DFT results

Within DFT (r2SCAN), Zr2CoPdZn (P21/m) (remark: metallic, and in good metals electrons carry most of the heat) is found to have a bulk over shear modulus of 3.70, a longitudinal sound speed of 4.63 km/s, a transverse sound speed of 2.07 km/s, a mean sound speed of 2.33 km/s, a Debye temperature of 270 K and a minimum lattice thermal conductivity of 0.74 W/(m K).
Within LDA+U, Pd substituting for Nb in LiNbO2 (P63/mmc) (1 in 8) (remark: doubtful) is found to have a net spin moment of the cell of 0.178 μB and a largest spin moment on one atom of 0.024 μB.
Ho4PdGa12 (Im-3m) was studied in DFT (r2SCAN), where its electrons per atom (filled shells, Ho 5d) equals 2.4, its band centre from the Fermi level (filled shells, Ho 5d) equals -2.84 eV, its electrons per atom (filled shells, Pd 4d) equals 9.2, its band centre from the Fermi level (filled shells, Pd 4d) equals -4.01 eV, its electrons per atom (filled shells, Ga 4s) equals 1.0 and its band centre from the Fermi level (filled shells, Ga 4s) equals -6.49 eV.
Within vdW-DF-cx, Sr3CaAu (Pm-3m) is found to have a lowest optical phonon at the zone centre (negative if imaginary) of 43.13 cm⁻¹.